Computed values

crystal; space group; method; result
rock salt LiF; -; PBE+D3; conventional cell volume (8 atoms) 64.93 Å³
CaCdP; No. 12; DFT (r2SCAN); "cell volume V 290.7 Å³; number of formula units Z 4"
Sb2OSe2; No. 12; HSE06+D3(BJ); "unit cell volume 442.3 Å³; number of atoms in the cell 20"
SnPbSeTe; No. 129; rVV10; cell volume (8 atoms) 256.5 Å³
TaNb2O6; No. 14; hybrid DFT (HSE06); "volume of the unit cell 418.7 Å³; number of formula units Z 4"
HfSnO4; No. 65; DFT (r2SCAN); "cell volume V 148.2 Å³; number of atoms in the cell 12"
CdZnSe2; P3m1; DFT (PBEsol); "conventional cell volume 100.9 Å³; number of formula units Z 1"
Th2Ge; I4/mcm; DFT (r2SCAN); "unit-cell volume 335.8 Å³; number of formula units Z 4"